DFT results

- AlSiCN [P3m1, no. 156]: r2SCAN meta-GGA maximum thickness-mode coupling k_t² for longitudinal bulk acoustic waves 2.4 %, d33,max 2.6 pC/N, e33,max 1.01 C/m², highest e31,f of a substrate-clamped film 0.60 C/m², largest g33 over all crystal orientations 27.2 mV m/N, maximum energy harvesting figure of merit e31,f²/ε 4.4 GPa